Calculated properties

Calculations on the (110) facet of DyPdGa2 (space group Cmcm, no. 63) (top layer Dy, then Pd) with r²SCAN yield a vacuum work function of 3.00 eV.
Calculations on Ga2SeS2 (space group Cc, no. 9) with r²SCAN (remark: without LO-TO splitting) yield a highest phonon wavenumber at q = 0 (without LO–TO splitting) of 397 cm^-1.
Calculations on YTiTa2O8 (space group P2, no. 3) with r²SCAN yield a formation energy from the elements of -3.35 eV atom⁻¹.
Calculations on V3WRu2 (space group P4/mmm, no. 123) with r²SCAN yield a reflectance trough wavelength of 650 nm and a dip reflectance of 59 %.